Simulation summary

* orthorhombic Rh1 Sc2 Zn1 (Pmma, orthorhombic): r²SCAN ΔE_hull 10 meV atom⁻¹, atomization energy per atom 4.47 eV per atom, N(E_F) 0.53 per eV per atom, bare electronic specific heat coefficient γ 4.96 mJ/(mol K²), crystal density 6.14 g/cm^3
* rhombohedral Ca1 Cu2 Sr1 (R3m, rhombohedral): r2SCAN+rVV10 ΔE_hull 13 meV atom⁻¹, atomization energy per atom 3.16 eV per atom, N(E_F) 0.52 per eV per atom, bare electronic specific heat coefficient γ 4.88 mJ/(mol K²), crystal density 3.74 g/cm^3
* monoclinic Al1 Li4 Mn1 O6 (C2, monoclinic): r2SCAN+U ΔE_hull 60 meV atom⁻¹, N(E_F) 0.39 per eV per atom, bare electronic specific heat coefficient γ 11.2 mJ/(mol K²), crystal density 3.50 g/cm^3
* hexagonal Sb3 Si3 Y10 (P6̄2m, hexagonal): r²SCAN ΔE_hull 33 meV atom⁻¹, atomization energy per atom 4.85 eV per atom, N(E_F) 0.62 per eV per atom, bare electronic specific heat coefficient γ 23.2 mJ/(mol K²), crystal density 5.30 g/cm^3, ΔE_f with SOC -0.924 eV per atom
* monoclinic Cs1 In1 Np1 Se3 (P2₁/m, monoclinic): r2SCAN+rVV10 ΔE_hull 58 meV atom⁻¹, atomization energy per atom 4.12 eV per atom, N(E_F) 0.28 per eV per atom, bare electronic specific heat coefficient γ 4.02 mJ/(mol K²), crystal density 5.84 g/cm^3, ΔE_f with SOC -1.354 eV per atom
* orthorhombic Co1 Pd2 Se4 (Imma, orthorhombic): r²SCAN ΔE_hull 20 meV atom⁻¹, atomization energy per atom 3.64 eV per atom, N(E_F) 0.41 per eV per atom, bare electronic specific heat coefficient γ 6.72 mJ/(mol K²), crystal density 7.15 g/cm^3
* tetragonal As1 Mg1 Rh1 (P4/nmm, tetragonal): r²SCAN ΔE_hull 108 meV atom⁻¹, atomization energy per atom 3.94 eV per atom, N(E_F) 0.49 per eV per atom, bare electronic specific heat coefficient γ 3.45 mJ/(mol K²), crystal density 6.64 g/cm^3
* Ba2Sr4Sb3F2 (I4/mmm): r2SCAN+rVV10 ΔE_hull 47 meV atom⁻¹, atomization energy per atom 4.06 eV per atom, N(E_F) 0.58 per eV per atom, bare electronic specific heat coefficient γ 15.1 mJ/(mol K²), crystal density 4.89 g/cm^3, ΔE_f with SOC -2.022 eV per atom
* orthorhombic Sr3 Zn11 (Immm, orthorhombic): r²SCAN ΔE_hull 42 meV atom⁻¹, atomization energy per atom 1.75 eV per atom, N(E_F) 0.37 per eV per atom, bare electronic specific heat coefficient γ 12.3 mJ/(mol K²), crystal density 5.90 g/cm^3
* monoclinic As2 Ca2 Cu1 (C2/m, monoclinic): r²SCAN ΔE_hull 87 meV atom⁻¹, atomization energy per atom 3.76 eV per atom, N(E_F) 0.07 per eV per atom, bare electronic specific heat coefficient γ 0.80 mJ/(mol K²), crystal density 4.41 g/cm^3
* orthorhombic Ag5 La1 Mg7 (Imm2, orthorhombic): r²SCAN ΔE_hull 28 meV atom⁻¹, atomization energy per atom 2.51 eV per atom, N(E_F) 0.54 per eV per atom, bare electronic specific heat coefficient γ 16.4 mJ/(mol K²), crystal density 5.22 g/cm^3
* L21-Ni₂TiAl: r²SCAN ΔE_hull 0.0 meV atom⁻¹, atomization energy per atom 5.03 eV per atom, N(E_F) 0.83 per eV per atom, bare electronic specific heat coefficient γ 7.84 mJ/(mol K²), crystal density 6.39 g/cm^3 [experimental value: Sommerfeld coefficient = 13.368 mJ/(mol K²) (Heusler), density = 6.38 g/cm³ (DO3)]